{"formula": "Ga2SeS", "sg": "P6_3mc", "case": "sheet, 2 monolayers", "xc": "PET-OMat-S+D3(BJ) (machine-learned potential)", "cleaving energy [J m⁻²]": 0.30}
{"formula": "4H-CdI2", "sg": "P6_3mc", "case": "sheet, 3 monolayers", "xc": "PBE+D3(BJ)", "cleaving energy [J m⁻²]": 0.23}
{"formula": "MgSn5O6", "sg": "Pm", "case": "sheet, 2 monolayers", "xc": "MACE-MPA-0+D3(BJ) (machine-learned potential)", "cleaving energy [J m⁻²]": 0.58}
{"formula": "Sb2Se3", "sg": "Pnma", "case": "sheet, 2 monolayers", "xc": "PET-OMAD-S+D3(BJ) (machine-learned potential)", "cleaving energy [J m⁻²]": 0.85}
{"formula": "3R-MoSe2", "sg": "R3m", "case": "sheet, 1 layer", "xc": "PBE+D3(BJ)", "cleaving energy [J m⁻²]": 0.55}
{"formula": "4H-SnS2", "sg": "P63mc", "case": "sheet, 3 layers", "xc": "PBEsol+D3(BJ)", "cleaving energy [J m⁻²]": 0.62}
{"formula": "ZrSeTe", "sg": "P3m1", "case": "sheet, 2 monolayers", "xc": "LDA", "cleaving energy [J m⁻²]": 0.27}
{"formula": "CoPAs2Cl2", "sg": "C2", "case": "sheet, 1 layer thick", "xc": "rev-vdW-DF2", "cleaving energy [J m⁻²]": 0.22}